Calculated properties

r²SCAN gives Mg₈Al₁₅OsO₃₂ in No. 166 a unit cell volume (hexagonal axes, Z = 3) of 1608 Å³.
r²SCAN predicts that HfZr₂IrAu₂In₃ in No. 38 has a unit cell volume (Z = 2) of 362.3 Å³.
PBEsol predicts that fluorite-type NiSi₂ has a unit cell volume of 156.5 Å³ and a number of formula units Z of 4.
r²SCAN gives Ir₅Be₃Si₂ in No. 166 a unit cell volume (hexagonal axes) of 348.3 Å³ and a number of formula units Z of 3.
rev-vdW-DF2 predicts that TiReS4 in P-6m2 has a unit cell volume of 109.4 Å³ and a number of atoms in the cell of 6.
PBEsol+D3(BJ) gives CdSnF₆ in No. 149 a unit cell volume (8 atoms) of 113.6 Å³ and a volume per atom of 14.21 Å³.
PBEsol predicts that CeIrSn₃ in No. 107 has a unit cell volume (10 atoms) of 243.1 Å³ and a volume per atom of 24.31 Å³.
PBEsol gives CdSiN₂ in No. 122 a unit cell volume (16 atoms) of 188.2 Å³.
r2SCAN+U predicts that Tl₂Ti₂O₇ in No. 227 has a unit cell volume of 1044 Å³ and a number of atoms in the cell of 88.
PET-OMAD-S (machine-learned potential) predicts that L11 NiCu has a unit cell volume (hexagonal axes, 6 atoms) of 64.53 Å³ and a volume per atom of 10.76 Å³.
r²SCAN predicts that Ti₆CuGa in No. 123 has a unit cell volume of 129.1 Å³, a number of atoms in the cell of 8 and a volume per atom of 16.14 Å³.
r²SCAN predicts that KRe2P2 in I4/mmm has a unit cell volume of 206.0 Å³, a number of atoms in the cell of 10 and a volume per atom of 20.60 Å³.
PBE gives Y₁₂Co₆In in No. 204 a unit cell volume (38 atoms) of 909.3 Å³.
r²SCAN predicts that ordered Rb₂Se₀.₅Te₀.₅ in No. 166 has a unit cell volume (hexagonal axes, 18 atoms) of 859.9 Å³ and a volume per atom of 47.77 Å³.
r²SCAN gives PdNi in R-3m a unit cell volume (hexagonal axes, 6 atoms) of 78.78 Å³ and a volume per atom of 13.13 Å³.
r²SCAN predicts that Ca₂AlBiO₆ in No. 225 has a unit cell volume of 481.5 Å³, a number of formula units Z of 4 and a volume per atom of 12.04 Å³.